Computed values

VTeSe4 (P-1), 2D sheet, layer number N = 1 | HSE06+D3(BJ) (remark: doubtful: this k-mesh is coarse for a metal) | surface EA: 4.89 eV
MgCu2SiTeSe3 (Cm) | r2SCAN + SOC (remark: The undoped crystal's own electrons and holes change the coefficient by 10 μV/K or more up to 10¹⁸ per cm³ at 900 K, and the second set's often at heavier doping and lower temperature too. Those values hang on the gap, and on giving electrons and holes the same relaxation time. r2SCAN usually makes a gap too narrow. HSE06 gives these bands a gap of 1.70 eV) | intrinsic conductivity normalised by the relaxation time τ at 600 K: 0.00011 ×10¹⁸ per Ω m s | intrinsic conductivity normalised by the relaxation time τ at 900 K: 0.0075 ×10¹⁸ per Ω m s
GaW6Ti (Amm2) | DFT (PBEsol) | wavenumber of the lowest-lying optical phonon at the Brillouin zone centre (negative if imaginary): 95.16 1/cm | total EPC strength λ: 0.828 | electron mean free path at 300 K: 4.422 nm
MgCa2PAs (Cmc21), (010)-plane biaxial strain: +2.4%, cell clamped out of plane | PET-OMat-S (machine-learned potential) | strain energy per atom: 9.578 meV per atom | mean biaxial stress (tension positive): 2.454 GPa
Ga7InO12 (P-1), chlorine at the oxygen position, on the 2i (0.06, 0.27, 0.04) site | hybrid DFT (HSE06) | (0/+) defect level above the top of the valence band: 3.91 eV | (0/+) defect level below the bottom of the conduction band: 0.03 eV
Rb2Te3 (Pnma) | r2SCAN+rVV10 | average net Bader charge per Rb atom: 0.78 e | average net Bader charge per Te atom: -0.52 e
V2MgS2O4 (C2/m) | r2SCAN0 | calculated energy gap: 3.24 eV
yttrium metaborate (Ibam), dysprosium at the yttrium position, at the allowed chemical potentials that minimize its formation energy | r2SCAN with HSE06 band edges | E_f(q = 0, EF = E_VBM): 0.31 eV